Computed values

Sr2CaAlO4F [Fmmm] / r2SCAN / unit-cell volume: 964.8 Å³ / number of atoms in the cell: 72 / volume per atom: 13.40 Å³
CdSn4Se5 [I4/m] / r2SCAN (remark: doubtful: the cells may differ in a second way, such as a distortion that only some of them made, so their differences needn't come from the stated change) / volume of the conventional unit cell (Z = 2): 532.5 Å³